Calculated properties

compound	symmetry	case	theory	remark	result
cubic FOY	F-43m	holes	r2SCAN + spin-orbit coupling	-	Seebeck coefficient at 600 K (doping 1e+18 per cm³) 959 μV/K; Seebeck coefficient at 600 K (doping 1e+19 per cm³) 760 μV/K; Seebeck coefficient at 600 K (doping 1e+20 per cm³) 562 μV/K; Seebeck coefficient at 600 K (doping 1e+21 per cm³) 365 μV/K
tetragonal Bi2ClLaO4	P4/mmm	+0.5% biaxial strain in the (001) plane	DFT-r2SCAN	-	mean electron effective mass 0.30 electron masses
Ti2Zn2GaAl	P-6m2	-	DFT-r2SCAN	-	absorption of a small sphere in water (400 to 700 nm) 13 μm²/μm³; absorption of a small sphere in water (700 to 1350 nm) 5.9 μm²/μm³
tetragonal Au3GaIn4Sr2	P-4m2	-	DFT-r2SCAN	-	mean Bader basin volume (Sr) 20.6 Å³; mean Bader basin volume (Au) 30.3 Å³; mean Bader basin volume (In) 23.5 Å³; mean Bader basin volume (Ga) 22.7 Å³
monoclinic CKO7PSn	P2_1	-	DFT-r2SCAN	-	theoretical least direct gap with spin-orbit coupling 4.08 eV
cubic ScN(100) with a cubic SrO(100) overlayer	-	-	r2SCAN+rVV10	-	work of separation 0.573 J/m²; shortest distance across 2.14 Å; interface dipole -1.31 eV
rhombohedral Bi3SbSeTe5	R3m	-	GFN1-xTB (tight binding)	-	volume 29 Å³ per atom
UFeSi	Pnma	-	DFT-r2SCAN	-	shear modulus 53 GPa
orthorhombic Sr3Zn8	Immm	-	DFT-r2SCAN	-	interband ε2 (0.5 eV) 83; interband ε2 (0.75 eV) 48; interband ε2 (1 eV) 33; interband ε2 (1.25 eV) 25; interband ε2 (1.5 eV) 21; interband ε2 (2 eV) 9.0
monoclinic AsBiTe2Y4	P2/m	-	r2SCAN+rVV10	-	bulk modulus 68 GPa
monoclinic Ni3Sn4(100) with a cubic LaB6(111) overlayer	-	-	r2SCAN+rVV10	-	shortest distance across 1.95 Å
TiN(110) contact to single-layer BiOBr	-	-	r2SCAN+rVV10	the sheet didn't stay whole	unrelaxed work of separation 1.09 J/m²; spacing 2.53 Å; work function of the contact 3.08 eV; change of vacuum level on adding the sheet 1.08 eV
(110)-oriented monoclinic AlAuS2 surface	P2/c	15.7 Å film	DFT-HSE06	-	mean distance to the nearest neighbour 2.327 Å; distance between the film's outermost nuclei 15.79 Å; shortest distance between two atoms 2.162 Å
Pd(110) contact to single-layer ZrS3	-	-	r2SCAN+rVV10	the sheet didn't stay whole	unrelaxed work of separation 2.26 J/m²; spacing 1.86 Å; work function of the contact 4.90 eV
rhombohedral Bi2CaInO6	R3	-	DFT-r2SCAN	-	electrons per atom (filled shells, In 5p) 0.7; band centre from the valence band top (filled shells, In 5p) -3.98 eV; electrons per atom (filled shells, O 2p) 5.0; band centre from the valence band top (filled shells, O 2p) -3.00 eV
hexagonal CoInPd2Sb	P-6m2	-	DFT-r2SCAN	doubtful	largest spin moment on one atom 0.861 μB